HISS predicts that ScZn5 (space group F-43m) has a volume of the unit cell (Z = 4) of 386.7 Å³ and a volume per atom of 16.11 Å³.
rev-vdW-DF2 gives cubic copper vanadium sulfide CuV2S4 (space group Fd-3m, cubic) a volume of the unit cell of 935.2 Å³ and a number of formula units Z of 8.
LDA predicts that orthorhombic intermetallic Ag7In (space group Fmmm, orthorhombic) has a volume of the unit cell (Z = 4) of 528.5 Å³.
PET-MAD-S 1.6 (machine-learned potential) gives tetragonal intermetallic Ta4VWMn2 (space group P4/mmm, tetragonal) a volume of the unit cell (8 atoms) of 122.6 Å³.
PET-OMat-S (machine-learned potential) predicts that orthorhombic indium telluride In2Te (space group Cmcm, orthorhombic) has a volume of the unit cell (Z = 4) of 385.8 Å³.
r2SCAN gives HfSi2 (space group I4/mmm) a volume of the unit cell (Z = 2) of 95.49 Å³.
RPBE gives tetragonal silver aluminum fluoride Ag2AlF5 (space group P4/mmm, tetragonal) a volume of the unit cell (Z = 1) of 126.3 Å³.
r2SCAN predicts that tetragonal europium rhodium silicide EuRh2Si2 (space group I4/mmm, tetragonal) has a volume of the unit cell of 170.7 Å³ and a number of formula units Z of 2.
PBEsol predicts that trigonal lead vanadium oxide PbV2O6 (space group P-31m, trigonal) has a volume of the unit cell of 112.4 Å³ and a number of atoms in the cell of 9.
r2SCAN gives orthorhombic intermetallic MnRh6Zn5 (space group Cmmm, orthorhombic) a volume of the unit cell (Z = 2) of 320.4 Å³ and a volume per atom of 13.35 Å³.
r2SCAN+rVV10 gives PdIn4Bi3Sb (space group P-43m) a volume of the unit cell of 297.3 Å³, a number of formula units Z of 1 and a volume per atom of 33.03 Å³.
PET-OMat-S (machine-learned potential) gives Fe2CO (space group R-3m) a volume of the unit cell (hexagonal axes) of 123.3 Å³, a number of atoms in the cell of 12 and a volume per atom of 10.27 Å³.
PBEsol predicts that PbB2ZrSO5 (space group P1) has a volume of the unit cell (Z = 1) of 138.5 Å³.
MS1 gives zinc blende BAs a volume of the unit cell of 110.2 Å³, a number of formula units Z of 4 and a volume per atom of 13.78 Å³.
r2SCAN gives rhombohedral intermetallic Zr2PdAl3 (space group R-3m, rhombohedral) a volume of the unit cell (hexagonal axes, 18 atoms) of 312.8 Å³.
r2SCAN+U predicts that monoclinic FeOF (space group P2_1/c, monoclinic) has a volume of the unit cell of 131.6 Å³, a number of atoms in the cell of 12 and a volume per atom of 10.97 Å³.
r2SCAN predicts that monoclinic potassium lead chloride K2PbCl4 (space group C2/m, monoclinic) has a volume of the unit cell of 438.3 Å³ and a number of formula units Z of 2.
PBEsol gives orthorhombic intermetallic V2W3Sn (space group Cmmm, orthorhombic) a volume of the unit cell of 184.7 Å³ and a number of atoms in the cell of 12.
r2SCAN predicts that trigonal intermetallic Ti4CrMn6Fe (space group P-3m1, trigonal) has a volume of the unit cell (Z = 1) of 168.7 Å³ and a volume per atom of 14.06 Å³.
r2SCAN predicts that tetragonal cesium copper oxide CsCu3O4 (space group P4/mmm, tetragonal) has a volume of the unit cell (Z = 1) of 144.4 Å³.
SevenNet-0 (machine-learned potential) predicts that IrNi (space group I41/amd) has a volume of the unit cell of 101.5 Å³, a number of atoms in the cell of 8 and a volume per atom of 12.69 Å³.
GFN1-xTB (tight binding) predicts that ZnGa2O4 spinel has a volume of the unit cell (56 atoms) of 654.2 Å³ and a volume per atom of 11.68 Å³.
LDA predicts that Au2LiSb (space group P4/mmm) (remark: doubtful: it relaxed to a cell whose proportions differ from the given one's by over 8%) has a volume of the unit cell of 71.03 Å³ and a number of formula units Z of 1.
r2SCAN gives η-Ta2N3 a volume of the unit cell of 199.0 Å³ and a number of formula units Z of 4.
HSEsol predicts that RbAu (space group Fm-3m) has a volume of the unit cell of 336.3 Å³, a number of atoms in the cell of 8 and a volume per atom of 42.04 Å³.
PBEsol predicts that tetragonal intermetallic Ta3Mn2Ag (space group P4/mmm, tetragonal) has a volume of the unit cell (6 atoms) of 90.30 Å³.
SevenNet-0 (machine-learned potential) predicts that orthorhombic intermetallic BaPd2Pt2Ag (space group Imm2, orthorhombic) has a volume of the unit cell of 239.1 Å³, a number of formula units Z of 2 and a volume per atom of 19.92 Å³.
PBEsol gives tetragonal intermetallic FeMn3PtNi3 (space group P-4m2, tetragonal) a volume of the unit cell (Z = 1) of 95.52 Å³.
r2SCAN predicts that hexagonal intermetallic FeRh3 (space group P-6m2, hexagonal) has a volume of the unit cell (Z = 1) of 53.84 Å³ and a volume per atom of 13.46 Å³.
HSE12s predicts that orthorhombic niobium iridium silicide NbIrSi (space group Pnma, orthorhombic) has a volume of the unit cell of 174.4 Å³ and a number of atoms in the cell of 12.
r2SCAN predicts that LiInO2 (space group P-6m2) has a volume of the unit cell of 49.24 Å³ and a number of atoms in the cell of 4.
PBEsol predicts that monoclinic H3PO4 (space group P2_1/c, monoclinic) has a volume of the unit cell of 335.7 Å³, a number of formula units Z of 4 and a volume per atom of 10.49 Å³.